DFT results

[PET-OMAD-S+D3(BJ) (machine-learned potential)] In5NP3As in Cm: unit cell volume (Z = 2) = 458.2 Å³
[vdW-DF3-opt2] wurtzite BeS: unit cell volume = 57.15 Å³, number of formula units Z = 2